According to r²SCAN+rVV10, monoclinic Cs$_{3}$AcU$_{2}$Te$_{6}$ [No. 12] has a cohesive energy of 4.20 eV/atom, a density of 6.03 g/cm³ and a formation energy with spin-orbit coupling of -1.398 eV/atom.
According to HSE06+D3(BJ), Hg3GeO4 [P1] (-0.75% biaxial strain in the (100) plane) has a theoretical band gap of 2.7 eV.
According to r²SCAN+rVV10, a hexagonal Sr (10$\bar{1}$1)/tetragonal TiAlN$_{2}$ (001) [rock salt (100)] junction has a work of separation of 0.740 J/m², a shortest distance across of 2.86 Å and a contact potential of 0.936 eV.
According to r²SCAN+rVV10, rhombohedral Tl$_{4}$MgU$_{3}$Te$_{8}$ [No. 166] has a plasma frequency of 1.29 eV, a rms Fermi velocity of 3.37 ×10⁵ m/s, a resistivity times mean free path of 101 ×10⁻¹⁶ Ω m², a lowest plasma frequency of 0.30 eV, a highest plasma frequency of 1.57 eV and a resistivity times mean free path along best axis of 69.1 ×10⁻¹⁶ Ω m².
According to r²SCAN+U+rVV10, monoclinic CuHgO$_{2}$ [No. 12] has a bulk modulus of 47 GPa.
At the r²SCAN+rVV10 level, monoclinic Ba$_{2}$AuGaP [No. 11] shows a field gradient Vzz (Ga) of 8.03 ×10²¹ V/m², a field gradient's asymmetry (Ga) of 0.23, a quadrupole coupling size (Ga) of 33.2 MHz, a highest NQR line (Ga) of 16.7 MHz, a field gradient Vzz (P) of 4.11 ×10²¹ V/m² and a field gradient's asymmetry (P) of 0.04.
At the SevenNet-0 (machine-learned potential) level, monoclinic AgCuAl$_{2}$ [No. 8] shows a formation energy of -0.1 eV/atom.
According to r2SCAN, Cu2ZnGeS4 [Aem2, no. 39] has a volume of 19 Å³/atom.
According to r2SCAN, tetragonal Ta$_{2}$FePtSn$_{2}$ [No. 122] (300 K) has a cubic forces at classical thermal displacements percent of harmonic of 12, a four phonon percent of heat carrying phonons scattering of 2 and a tunnelling percent of conductivity of 2.
At the SevenNet-0 (machine-learned potential) level, hexagonal V$_{4}$MgC$_{2}$Sb [No. 187] shows an elastic constant C44 of 27.60 GPa, a Poisson's ratio (Hill average) of 0.326, a longitudinal speed of sound in a polycrystal of 5.013 km/s, a transverse speed of sound in a polycrystal of 2.548 km/s and an elastic Debye temperature of 357.0 K.
At the phonons alone in r²SCAN, at 300 K level, orthorhombic Zr$_{3}$RhN [No. 63] shows a mean free path of electrons at 300 K in r2SCAN, with any correction for spin-orbit coupling of 4.9 nm and a phonon-limited resistivity at 300 K in r2SCAN, with any correction for spin-orbit coupling of 44.31 μΩ cm.
At the r²SCAN with HSE06 band edges level, nickel replacing silicon in 24R-SiC (site at 0 0 0.71, multiplicity 3, Wyckoff letter a) shows a zero phonon line (hole capture at charge -1) of 1.44 eV, a relaxation energy (hole capture at charge -1) of 0.25 eV, a mean phonon energy (hole capture at charge -1) of 89 meV, a lower bound on the Huang Rhys factor (hole capture at charge -1) of 2.8, a classical barrier to nonradiative capture (hole capture at charge -1) of 1.44 eV and an emission peak if radiative (hole capture at charge -1) of 1.19 eV.
According to HSE06, CAsOF7 [Cm] has a theoretical least direct gap of 7.41 eV.
According to r2SCAN, tetragonal Ca$_{3}$ScMg$_{4}$ [No. 123] has a wavelength (dip in reflectance) of 430 nm and a reflectance (dip in reflectance) of 52 %.
According to PET-OMat-S+D3(BJ) (machine-learned potential), rhombohedral BiSbTe$_{3}$ [No. 160] has a formation energy of -0.2 eV/atom.
At the r2SCAN level, hexagonal TbAgPb [No. 186] shows a nearest neighbours (Ag–Pb) of 2.86 Å and a nearest neighbours (Tb–Ag) of 3.08 Å.
At the r2SCAN level, tetragonal La$_{2}$PoO$_{2}$ [No. 139] shows a mean Bader charge (La) of 2.00 e, a mean Bader charge (Po) of -1.27 e and a mean Bader charge (O) of -1.36 e.
At the r2SCAN level, tetragonal TiH$_{2}$ shows a states at the Fermi level of 0.29 per eV per atom.
According to SCAN, BaGa2Se4 [Cccm] (+1.5% biaxial strain in the (010) plane) has a theoretical smallest direct gap of 2.366 eV.
At the r2SCAN level, trigonal KNaTeF$_{6}$ [No. 149] shows a mean Bader basin volume (K) of 21.0 Å³, a mean Bader basin volume (Na) of 8.3 Å³, a mean Bader basin volume (Te) of 13.4 Å³ and a mean Bader basin volume (F) of 18.7 Å³.
At the r²SCAN shifted to the HSE06 gap level, monoclinic AgAs$_{2}$O$_{6}$ [No. 15] shows a theoretical onset above band gap of 0.09 eV, an onset of direct absorption at 10 per μm of 2.11 eV, a direct absorption at 589 nm of 9.9 per μm and an efficiency of an ideal solar cell 0.5 μm thick by direct absorption of 21.9 %.
According to HSEsol, MgCd2Te3 [Cc] has a formation energy of -0.7 eV/atom.
According to r²SCAN+rVV10, C6H16Br4CuN2 [P-1] has an electron mass (along a) of 39 m_e and an electron mass (along b) of 44 m_e.
According to r2SCAN, NiCuZn6 [I4/mmm] has an electrons per atom (filled shells, Ni 3d) of 9.1, a band centre from the Fermi level (filled shells, Ni 3d) of -1.75 eV, an electrons per atom (filled shells, Cu 3d) of 9.8, a band centre from the Fermi level (filled shells, Cu 3d) of -3.54 eV, an electrons per atom (filled shells, Zn 3d) of 10 and a band centre from the Fermi level (filled shells, Zn 3d) of -7.93 eV.
According to HSE06, BaCu2Al [R-3m] (+2.25% uniaxial strain along [0001]) has a theoretical band gap of 0.0 eV.
At the r²SCAN+rVV10 level, monoclinic NpHfS$_{4}$ [No. 12] shows a formation energy of -1.7 eV/atom.
According to r²SCAN+rVV10, Fm-3m LaS(100) on R-3m PtCoO2(01-12), fit 2 has a work of separation of 2.60 J/m², a shortest distance across of 2.37 Å and a contact potential of -3.05 eV.
According to r2SCAN, tetragonal Sc$_{4}$ZrPt$_{5}$ [No. 123] has a daylight through a 10 nm film of 53 %, a width of hyperbolic range of 0.00 eV and a mean interband ε2 from 800 to 2500 nm of 15.
At the r2SCAN level, monoclinic BaSrMgSi$_{2}$O$_{7}$ [No. 4] shows a distance to the next valence band of 0.00 eV.
At the PBEsol level, orthorhombic Fe$_{3}$Co$_{3}$Pt$_{2}$ [No. 25] shows a density of states within about 0.2 eV of the Fermi level of 1.011 states/eV per atom, a spin polarisation near the Fermi level of -43.41 % and a largest spin moment on one atom of 2.565 μB.
According to r2SCAN, the (1 0 $\bar{1}$) monoclinic Ca$_{4}$Nb$_{2}$O$_{9}$ surface [No. 14] (O-terminated, with CaO$_{2}$ beneath) has a filled surface states above valence top of 1.31 eV and a tensile surface stress averaged over directions of -0.3 N/m.
According to r²SCAN shifted to the HSE06 gap, rhombohedral Na$_{8}$CmSi$_{6}$O$_{18}$ [No. 166] has a refractive index at long wavelengths of 1.67, an electronic permittivity of 2.80, a refractive index at 589 nm of 2.16, a birefringence at long wavelengths of 0.049, a birefringence at 589 nm of 0.557 and an onset of direct absorption at 1 per μm of 1.99 eV.